Computed values

yttrium monocarbide [C2/m, No. 12]; r2SCAN+rVV10; magnetisation 0.069 T; spin polarisation at Fermi level 8 %